- half-Heusler FeZrTe: r²SCAN + SOC (remark: The undoped crystal's own electrons and holes change the coefficient by 10 μV/K or more up to 10¹⁸ per cm³ at 900 K, and the second set's often at heavier doping and lower temperature too. Those values hang on the gap, and on giving electrons and holes the same relaxation time. r2SCAN usually makes a gap too narrow. HSE06 gives these bands a gap of 1.77 eV) undoped carriers of each sign (900 K) 2.9e+17 per cm³
- tetragonal ThGeTe [I4/mmm]: HSE06 + SOC undoped carriers of each sign (300 K) 2.4e+20 per cm³, undoped carriers of each sign (600 K) 3.2e+20 per cm³, undoped carriers of each sign (900 K) 4.2e+20 per cm³
- monoclinic BiInO4 [P2/c]: HSE06 + SOC undoped carriers of each sign (900 K) 1.1e+17 per cm³
- orthorhombic SrLaCuTe2S [Cmcm]: HSE06 + SOC undoped carriers of each sign (600 K) 9.9e+14 per cm³, undoped carriers of each sign (900 K) 6.6e+16 per cm³